{"compound": "HfZrSe4", "space_group": "C2/m", "method": "PET-MAD-S 1.6+D3(BJ) (machine-learned potential)", "cell volume (24 atoms) [Å³]": 606.4}
{"compound": "CsLaCdO3", "space_group": "P21/m", "method": "r2SCAN", "cell volume [Å³]": 264.1, "number of atoms in the cell": 12}
{"compound": "TiZr5N6", "space_group": "P4/mmm", "method": "HSE06", "cell volume (12 atoms) [Å³]": 138.2}
{"compound": "BaTl2Sb", "space_group": "P4mm", "method": "r2SCAN+rVV10", "cell volume [Å³]": 136.8, "number of formula units Z": 1, "volume per atom [Å³]": 34.21}
{"compound": "In2O3", "space_group": "Pnma", "method": "MACE-MPA-0 (machine-learned potential)", "cell volume [Å³]": 250.6, "number of formula units Z": 4, "volume per atom [Å³]": 12.53}
{"compound": "NdCoSi3", "space_group": "I4mm", "method": "MACE-MPA-0 (machine-learned potential)", "cell volume [Å³]": 165.6, "number of atoms in the cell": 10}
{"compound": "Tl3Ni2MnCl9", "space_group": "R-3m", "method": "r2SCAN+U+rVV10", "cell volume (hexagonal axes, 45 atoms) [Å³]": 1066, "volume per atom [Å³]": 23.69}
{"compound": "PbCd3S4", "space_group": "I-42m", "method": "r2SCAN", "cell volume [Å³]": 442.7, "number of formula units Z": 2}
{"compound": "filled skutterudite BaFe4Sb12", "method": "r2SCAN", "cell volume (34 atoms) [Å³]": 792.5}
{"compound": "Ti2MoB2", "space_group": "P4/mbm", "method": "r2SCAN", "cell volume [Å³]": 114.5, "number of atoms in the cell": 10}
{"compound": "ZnHfO3", "space_group": "Pnma", "method": "PBEsol", "cell volume [Å³]": 224.2, "number of formula units Z": 4}
{"compound": "Rb2SnF6", "space_group": "P-3", "method": "PET-OMat-S (machine-learned potential)", "cell volume (Z = 1) [Å³]": 164.3}